{"formula": "Al₈Pd₄Sr", "sg": "No. 139", "xc": "r²SCAN", "absorptive part of the interband relative permittivity at 0.5 eV": 62, "absorptive part of the interband relative permittivity at 0.75 eV": 39, "absorptive part of the interband relative permittivity at 1 eV": 34, "absorptive part of the interband relative permittivity at 1.25 eV": 37, "absorptive part of the interband relative permittivity at 1.5 eV": 27, "absorptive part of the interband relative permittivity at 2 eV": 16}
{"formula": "USbS4", "sg": "C2/m", "xc": "r2SCAN+rVV10 shifted to the HSE06 gap", "calculated absorption edge offset above E_g [eV]": 0.27, "direct absorption onset at α = 10 μm⁻¹ [eV]": 2.47, "absorption coefficient at 589 nm from direct transitions [per μm]": 2.4, "limiting efficiency of a 0.5-micrometre-thick solar cell based on the direct absorption spectrum [%]": 22.8}
{"formula": "BeZnSi₂N₄", "sg": "No. 82", "case": "Al_Si defect, 2d (0, 0.5, 0.75), growth limit minimizing the defect's ΔH_f", "xc": "r2SCAN with HSE06 band edges", "remark": "further charges may be stable", "E_f(q = 0, E_F = E_VBM) [eV]": 2.49, "E_f(q = -1, E_F = E_VBM) [eV]": 3.38}
{"formula": "Rh₃NiCa₂", "sg": "No. 166", "xc": "r²SCAN", "shortest Ni–Rh bond length [angstrom]": 2.58, "shortest Ca–Rh bond length [angstrom]": 3.01}
{"formula": "Pt₂SSe₃", "sg": "No. 8", "case": "under 2 GPa", "xc": "rSCAN", "calculated E_gap [eV]": 0.00}
{"formula": "InMg₂Y", "sg": "No. 123", "xc": "r²SCAN", "mean atoms-in-molecules (AIM) charge on Y [e]": 1.27, "mean atoms-in-molecules (AIM) charge on Mg [e]": 0.58, "mean atoms-in-molecules (AIM) charge on In [e]": -2.43}
{"formula": "anti-K2NiF4-type Ca₄P₂O", "case": "holes", "xc": "r2SCAN + SOC", "Seebeck coefficient at room temperature and a carrier concentration of 1e+18 cm⁻³ [uV/K]": 514, "Seebeck coefficient at room temperature and a carrier concentration of 1e+19 cm⁻³ [uV/K]": 321, "Seebeck coefficient at room temperature and a carrier concentration of 1e+20 cm⁻³ [uV/K]": 161, "Seebeck coefficient at room temperature and a carrier concentration of 1e+21 cm⁻³ [uV/K]": 61}
{"formula": "Hf2FePtSb2", "sg": "I-42d", "case": "+2.4% biaxial strain in the (001) plane, other dimensions held", "xc": "GGA-PBEsol", "remark": "doubtful: two programs disagree under PBEsol", "E(ε) − E(0) [meV atom⁻¹]": 23.67}
{"formula": "BaSnS2", "sg": "P21/c", "case": "holes", "xc": "HSE06 + SOC", "maximum S²σ/τ at room temperature [×10¹⁰ W/(m K² s)]": 8.1, "maximum S²σ/τ at 600 K [×10¹⁰ W/(m K² s)]": 20, "maximum S²σ/τ at 900 K [×10¹⁰ W/(m K² s)]": 29}
{"formula": "gallium tantalate", "sg": "No. 65", "xc": "SevenNet-l3i5 (machine-learned potential)", "Voigt–Reuss–Hill shear modulus [GPa]": 86.94, "Young's modulus (Voigt–Reuss–Hill average) [GPa]": 225.3, "Poisson's ratio (Voigt–Reuss–Hill average)": 0.295, "polycrystalline P-wave velocity [km/s]": 6.234, "S-wave velocity of the polycrystalline material [km/s]": 3.359, "Debye temperature derived from elastic moduli [K]": 497.4}
{"formula": "HfSrF₆", "sg": "No. 225", "case": "using the CaHfF₆ cell parameters", "xc": "HSE06+BSE", "binding energy of the lowest zero-momentum exciton [eV]": 3.202, "excitation energy of the lowest-lying bright excitonic state [eV]": 6.957, "n at 589 nm including e–h interaction": 1.464}
{"formula": "Ag₂Y₂Se₃S", "sg": "No. 8", "xc": "HSE", "calculated E_g^dir [eV]": 1.82, "calculated band gap including spin-orbit coupling [eV]": 1.82}
{"formula": "NbTa₂Se₆", "sg": "No. 12", "xc": "r2SCAN+rVV10", "remark": "metallic, and in good metals electrons carry most of the heat", "ratio of bulk modulus to shear modulus": 1.81, "longitudinal elastic wave velocity (v_l) [km/s]": 3.09, "v_t [km/s]": 1.74, "average sound speed v_avg [km/s]": 1.94, "T_Debye [K]": 204, "theoretical minimum κ_L [W/(m K)]": 0.46}
{"formula": "TiCs₃F₇", "sg": "No. 127", "case": "electrons", "xc": "HSE06 + SOC", "remark": "The electrons are so heavy that they may hop rather than move in bands, which the calculation assumes", "Seebeck coefficient at room temperature and a carrier concentration of 1e+18 cm⁻³ [uV/K]": -825, "Seebeck coefficient at room temperature and a carrier concentration of 1e+19 cm⁻³ [uV/K]": -627, "Seebeck coefficient at room temperature and a carrier concentration of 1e+20 cm⁻³ [uV/K]": -428, "Seebeck coefficient at room temperature and a carrier concentration of 1e+21 cm⁻³ [uV/K]": -229}
{"formula": "InGaSe3", "sg": "P21/m", "case": "sheet, 4 layers", "xc": "r2SCAN+D3(BJ)", "surface ionization energy [eV]": 6.24}
{"formula": "Mn₃Hf", "sg": "No. 156", "xc": "r²SCAN", "density of states at the Fermi level with spin-orbit coupling [per eV per atom]": 0.58, "E_coh with spin-orbit coupling [eV atom⁻¹]": 4.04}
{"formula": "InAg₄Ca₃", "sg": "No. 123", "xc": "r²SCAN", "number of electrons in occupied 4d states per Ag atom": 9.9, "normalized first moment of the occupied Ag 4d projected density of states about E_F [eV]": -5.06, "number of electrons in occupied 5s states per In atom": 1.6, "normalized first moment of the occupied In 5s projected density of states about E_F [eV]": -5.34, "number of electrons in occupied 5p states per In atom": 3.0, "normalized first moment of the occupied In 5p projected density of states about E_F [eV]": -2.30}
{"formula": "beryllium oxide (101̄1) surface", "sg": "No. 176", "case": "top layer BeO, then BeO and BeO", "xc": "r²SCAN", "height of occupied surface states above the valence-band maximum (VBM) [eV]": 0.23, "energy of the lowest unoccupied surface state below the CBM [eV]": 0.44, "isotropic part of the surface stress tensor (positive for tension) [N/m]": -0.9}
{"formula": "SnGe₃O₈", "sg": "No. 71", "case": "V_O defect, 4j site at (0.5, 0, 0.31), most favorable growth conditions for the defect", "xc": "r2SCAN with HSE06 band edges", "ΔH_f (E_F = E_VBM + E_g/2) [eV]": -0.34}
{"formula": "Ca2PdAu3In2", "sg": "P3m1", "xc": "r²SCAN", "remark": "metallic, and in good metals electrons carry most of the heat", "ratio of bulk modulus to shear modulus": 2.81, "longitudinal elastic wave velocity (v_l) [km/s]": 3.46, "v_t [km/s]": 1.70, "average sound speed v_avg [km/s]": 1.91, "T_Debye [K]": 203, "theoretical minimum κ_L [W/(m K)]": 0.49}
{"formula": "InSc2Zr", "sg": "P4/mmm", "xc": "r²SCAN", "ΔH_f [eV atom⁻¹]": -0.31}
{"formula": "C₁₅H₁₇N₃O₂", "sg": "No. 4", "xc": "r2SCAN+rVV10", "m_h* (∥ b) [m_0]": 9.7, "hole effective mass along a direction 3° from [101̄] [m_0]": 10}
{"formula": "BiPd₆Ca₂", "sg": "No. 12", "xc": "r²SCAN", "number of electrons in occupied 4d states per Pd atom": 9.4, "normalized first moment of the occupied Pd 4d projected density of states about E_F [eV]": -2.72, "number of electrons in occupied 6s states per Bi atom": 1.7, "normalized first moment of the occupied Bi 6s projected density of states about E_F [eV]": -11.87, "number of electrons in occupied 6p states per Bi atom": 3.4, "normalized first moment of the occupied Bi 6p projected density of states about E_F [eV]": -4.03}
{"formula": "CuAu-ordered InAlAs2", "sg": "P-4m2", "xc": "r2SCAN+rVV10", "shortest Al–As bond length [angstrom]": 2.47, "shortest In–As bond length [angstrom]": 2.61}
{"formula": "Cr₀.₂₆₇Ge₀.₇₃₃Te", "sg": "No. 160", "case": "random alloy", "xc": "r2SCAN+rVV10", "mean atomic volume [Å3/atom]": 25.4}
{"formula": "orthorhombic lanthanum gallate (121) surface", "sg": "No. 62", "xc": "r²SCAN", "surface energy [J m⁻²]": 1.24}
{"formula": "WYN₃", "sg": "No. 15", "case": "under 7.5 GPa", "xc": "DD-r2SCANH", "calculated E_g (direct) [eV]": 3.697}
{"formula": "ZnPdHf₂", "sg": "No. 123", "xc": "r²SCAN", "shortest Hf–Zn bond length [angstrom]": 2.85, "shortest Hf–Pd bond length [angstrom]": 2.86}
{"formula": "InMg₂SbTe₂", "sg": "No. 156", "case": "carriers: holes", "xc": "HSE", "remark": "or more", "maximum effective mass of holes over all directions with the HSE06 hybrid functional [m_0]": 50}
{"formula": "Ga₂AsP(001) (P4̄m2) [zincblende (100)]/Al₅C₃N(0001) (P6₃/mmc)", "xc": "r2SCAN+rVV10 with HSE06 band edges", "barrier height for holes going from the film to the substrate [eV]": 0.87, "barrier height for electrons going from the substrate to the film [eV]": 0.33}
{"formula": "Ga₂MgBr₄", "sg": "No. 12", "xc": "r2SCAN+rVV10 shifted to the HSE06 gap", "direct absorption onset at α = 1 μm⁻¹ [eV]": 3.43, "calculated absorption edge offset above E_g [eV]": 0.18, "direct absorption onset at α = 10 μm⁻¹ [eV]": 3.49, "absorption coefficient at 589 nm from direct transitions [per μm]": 0.00, "limiting efficiency of a 0.5-micrometre-thick solar cell based on the direct absorption spectrum [%]": 1.5}
{"formula": "Cu3Au-type Cu₃Pd", "xc": "HSE03", "remark": "doubtful", "avg. Fermi velocity v_F [10⁵ m/s]": 8.283}